r2SCAN+D3(BJ) predicts that triclinic C7H7NO3S in P-1, No. 2 has a volume of the unit cell of 369.9 Å³ and a number of atoms in the cell of 38.

PBEsol0 gives rhombohedral CdHg6Se7 (cadmium mercury selenide) in R3m, No. 160 a volume of the unit cell (hexagonal axes, Z = 3) of 1184 Å³ and a volume per atom of 28.20 Å³.